Calculated properties

At the MACE-MPA-0 (machine-learned potential) level, NiIn3 (Immm, no. 71) shows a volume of the conventional unit cell (Z = 2) of 174.0 Å³.